lithium nitrate (LiNO3) (R-3c) by r2SCAN -> phonon free energy at 50 K 102 meV atom⁻¹, phonon free energy at 100 K 101 meV atom⁻¹, phonon free energy at 200 K 94 meV atom⁻¹, phonon free energy at 298 K 80 meV atom⁻¹, phonon free energy at 600 K 7 meV atom⁻¹, phonon free energy at 1000 K -138 meV atom⁻¹
MgHfWO6 (P4_2nm) by r2SCAN -> phonon free energy at 50 K 70 meV atom⁻¹, phonon free energy at 100 K 69 meV atom⁻¹, phonon free energy at 200 K 60 meV atom⁻¹, phonon free energy at 298 K 45 meV atom⁻¹, phonon free energy at 600 K -37 meV atom⁻¹, phonon free energy at 1000 K -202 meV atom⁻¹
YNbRh2Bi2 (Pmn2_1) by r2SCAN -> phonon free energy at 50 K 26 meV atom⁻¹, phonon free energy at 100 K 21 meV atom⁻¹, phonon free energy at 200 K -1 meV atom⁻¹, phonon free energy at 298 K -34 meV atom⁻¹, phonon free energy at 600 K -179 meV atom⁻¹, phonon free energy at 1000 K -431 meV atom⁻¹
CaHPO4·2H2O (Cc) by r2SCAN+rVV10 -> phonon free energy at 50 K 171 meV atom⁻¹, phonon free energy at 100 K 170 meV atom⁻¹, phonon free energy at 200 K 164 meV atom⁻¹, phonon free energy at 298 K 153 meV atom⁻¹, phonon free energy at 600 K 93 meV atom⁻¹, phonon free energy at 1000 K -30 meV atom⁻¹
BaSi2-type barium digermanide by r2SCAN -> phonon free energy at 50 K 20 meV atom⁻¹, phonon free energy at 100 K 13 meV atom⁻¹, phonon free energy at 200 K -15 meV atom⁻¹, phonon free energy at 298 K -55 meV atom⁻¹, phonon free energy at 600 K -221 meV atom⁻¹, phonon free energy at 1000 K -501 meV atom⁻¹
delta′-dititanium nitride by r2SCAN -> phonon free energy at 50 K 67 meV atom⁻¹, phonon free energy at 100 K 66 meV atom⁻¹, phonon free energy at 200 K 59 meV atom⁻¹, phonon free energy at 298 K 44 meV atom⁻¹, phonon free energy at 600 K -37 meV atom⁻¹, phonon free energy at 1000 K -200 meV atom⁻¹
shandite-type Ni3Sn2S2 (R-3m) by r2SCAN -> phonon free energy at 50 K 32 meV atom⁻¹, phonon free energy at 100 K 28 meV atom⁻¹, phonon free energy at 200 K 8 meV atom⁻¹, phonon free energy at 298 K -23 meV atom⁻¹, phonon free energy at 600 K -159 meV atom⁻¹, phonon free energy at 1000 K -398 meV atom⁻¹
Cu2HgSnSe2S2 (C2) by r2SCAN -> phonon free energy at 50 K 27 meV atom⁻¹, phonon free energy at 100 K 21 meV atom⁻¹, phonon free energy at 200 K -3 meV atom⁻¹, phonon free energy at 298 K -38 meV atom⁻¹, phonon free energy at 600 K -189 meV atom⁻¹, phonon free energy at 1000 K -448 meV atom⁻¹
rutile manganese(II) fluoride by r2SCAN+U -> phonon free energy at 50 K 44 meV atom⁻¹, phonon free energy at 100 K 42 meV atom⁻¹, phonon free energy at 200 K 29 meV atom⁻¹, phonon free energy at 298 K 6 meV atom⁻¹, phonon free energy at 600 K -105 meV atom⁻¹, phonon free energy at 1000 K -309 meV atom⁻¹
NbSn2 (Fddd) by r2SCAN -> phonon free energy at 50 K 23 meV atom⁻¹, phonon free energy at 100 K 17 meV atom⁻¹, phonon free energy at 200 K -8 meV atom⁻¹, phonon free energy at 298 K -44 meV atom⁻¹, phonon free energy at 600 K -199 meV atom⁻¹, phonon free energy at 1000 K -464 meV atom⁻¹
SrMnN2 (P2_1/c) by r2SCAN -> phonon free energy at 50 K 59 meV atom⁻¹, phonon free energy at 100 K 56 meV atom⁻¹, phonon free energy at 200 K 44 meV atom⁻¹, phonon free energy at 298 K 24 meV atom⁻¹, phonon free energy at 600 K -75 meV atom⁻¹, phonon free energy at 1000 K -262 meV atom⁻¹
2-manganese tetraphosphide (P-1) by r2SCAN -> phonon free energy at 50 K 64 meV atom⁻¹, phonon free energy at 100 K 63 meV atom⁻¹, phonon free energy at 200 K 57 meV atom⁻¹, phonon free energy at 298 K 43 meV atom⁻¹, phonon free energy at 600 K -35 meV atom⁻¹, phonon free energy at 1000 K -196 meV atom⁻¹